Compound & Space group & Functional & Density of states at the Fermi energy [per eV per atom] \\
\hline
Hf1 Si2 Zr1 & Amm2, No. 38 & DFT-r2SCAN & 0.23 \\
Ba2PdIn3 & Cm & DFT-r2SCAN & 0.28 \\
La1 Mg4 & I4/m, No. 87 & DFT-r2SCAN & 0.46 \\
As4 Co2 Hf2 Pd2 Zr1 & Pm, No. 6 & DFT-r2SCAN & 0.33 \\